First-principles data

Ga$_{2}$ThCl$_{6}$ (space group P2$_{1}$/c, monoclinic) was studied in r2SCAN+rVV10, where its energy above the convex hull equals 129 meV per atom, its E$_{coh}$ equals 3.98 eV atom⁻¹, its calculated density equals 3.69 g cm⁻³ and its formation energy with SOC equals -1.728 eV atom⁻¹.

Cs$_{2}$Cu$_{3}$VF$_{12}$ (space group Cm, monoclinic) was studied in r2SCAN+U, where its magnetization M equals 0.00 Bohr magnetons per atom.

The 189Os Mössbauer spectrum of K4La6OsI14 (space group P4/mnc) was studied in r2SCAN+rVV10, where its Os IS (vs. 189Ir source) equals -3.13 mm/s.

tetragonal Ca$_{4}$As$_{2}$O(001) deposited on cubic BaSnO$_{3}$(100) was studied in r2SCAN+rVV10 with HSE06 band edges, where its E$_{v}$(Ca$_{4}$As$_{2}$O) - E$_{v}$(BaSnO$_{3}$) equals 3.21 eV and its E$_{c}$(Ca$_{4}$As$_{2}$O) - E$_{c}$(BaSnO$_{3}$) equals 2.49 eV.

Within r²SCAN, Rb3PaGe2O8 (space group P-3m1) is found to have a V/N of 18.0 Å3/atom.

C2/m AlWO4(20-1) on P63/mmc WSe2(0001) was studied in r2SCAN+rVV10, where its work per unit area to separate the interface into two free surfaces equals 0.327 J/m² and its shortest interfacial contact distance equals 2.98 Å.

CsSrTiBr$_{6}$ (space group P1, triclinic) was studied in r2SCAN+U+rVV10 shifted to the HSE06 gap, where its calculated absorption onset energy minus bandgap equals 0.18 eV, its absorption threshold for vertical transitions at α = 10 μm⁻¹ equals 3.99 eV, its coefficient of direct absorption for 589 nm light equals 0.00 per μm and its ideal PCE at 0.5 μm absorber thickness (direct transitions only) equals 3.2 %.

Within r2SCAN+rVV10, rhombohedral Bi(0001) on a rhombohedral Bi$_{2}$Se$_{3}$(0001) substrate (remark: this method failed a lab check: work of separation) is found to have a work per unit area to separate the interface into two free surfaces of 0.32 J/m².

Within r2SCAN+U+rVV10, CsWCl6 (space group C2/c) is found to have a heat of formation of -1.38 eV atom⁻¹.

Within r2SCAN+U, CuTiTeO$_{6}$ (space group C2/c, monoclinic) is found to have a Te 5p PDOS per atom integrated over occupied states of 1.2, a tellurium 5p band centre (filled states only, valence band top at zero) of -5.50 eV, an O 2p PDOS per atom integrated over occupied states of 5.0 and an oxygen 2p band centre (filled states only, valence band top at zero) of -2.60 eV.

CuCoF$_{8}$ (space group C2/c, monoclinic) was studied in r²SCAN, where its magnetization M equals 0.20 Bohr magnetons per atom.

NiRhCu$_{2}$ (space group C2/m, monoclinic) was studied in r²SCAN, where its reflectance at 450 nm equals 61 %, its reflectance at 550 nm equals 65 %, its reflectance at 633 nm equals 67 % and its reflectance at 650 nm equals 68 %.

Ti$_{3}$WN$_{5}$ (space group P3m1, trigonal) was studied in r²SCAN, where its magnetization M equals 0.00 Bohr magnetons per atom.

Holes in P$_{2}$S$_{7}$ (space group P-1, triclinic) was studied in HSE06 + spin-orbit coupling, where its peak relaxation-time-normalized power factor at 300 K equals 8.0 ×10¹⁰ W/(m K² s) and its peak relaxation-time-normalized power factor at 600 K equals 13 ×10¹⁰ W/(m K² s).

Cs3SbS4·H2O (space group P21/c) was studied in r2SCAN+rVV10, where its O 2p PDOS per atom integrated over occupied states equals 5.1, its oxygen 2p band centre (filled states only, valence band top at zero) equals -4.60 eV, its H 1s PDOS per atom integrated over occupied states equals 0.4, its hydrogen 1s band centre (filled states only, valence band top at zero) equals -7.53 eV, its S 3p PDOS per atom integrated over occupied states equals 4.9 and its sulfur 3p band centre (filled states only, valence band top at zero) equals -1.01 eV.

Within GGA-PBEsol, SrPb$_{2}$Te$_{3}$ (space group P-3m1, trigonal) is found to have a calculated E$_{g}$ (direct) of 1.122 eV.

Within r²SCAN, Ta4AlGeC2 (space group P-6m2) is found to have an optical dielectric constant (real part, 633 nm) of -2.1 and an imaginary permittivity ε″ at 633 nm of 17.

Within r2SCAN+rVV10, AuTaSe (space group P-3, trigonal) (remark: the magnetic order is undecided) is found to have a largest site-resolved magnetic moment of 0.29 μ_B, a saturation magnetization of 0.00 T, a modulus of the electron spin polarization P(E$_{F}$) of 0.00 % and an energy gain of the FM state over the most stable alternative spin configuration of -2 meV per magnetic atom.

The (0 0 1) surface of Ir$_{3}$Ge (space group I4/mcm, tetragonal) (outermost layer 2 Ir, subsurface IrGe) was studied in r²SCAN, where its work function φ equals 5.34 eV.

VFe$_{6}$Ge (space group P4/mmm, tetragonal) was studied in r²SCAN, where its shear modulus of elasticity equals 58.8 GPa, its E-modulus equals 154 GPa, its Poisson ratio equals 0.31, its calculated density equals 7.92 g cm⁻³, its B equals 128 GPa and its universal anisotropic index equals 4.0.

Within r²SCAN, MgIrGa$_{4}$ (space group Pmma, orthorhombic) is found to have an Ir–Ga nearest-neighbor distance of 2.40 Å, a minimum Ga–Ga interatomic distance of 2.58 Å and a Mg–Ir nearest-neighbor distance of 2.64 Å.

Within r²SCAN, the (0 1 0) surface of triclinic La$_{2}$W$_{2}$O$_{9}$ (outermost layer W, subsurface 2 O) is found to have a surface energy of 0.86 J/m².

Hf$_{3}$Si$_{5}$ (space group P-62m, hexagonal) was studied in LDA, where its calculated energy band gap equals 0.00 eV.

Within r2SCAN+rVV10, CsLiNpTe3 (space group Cmcm) is found to have an average electron effective mass of 5.20 m0.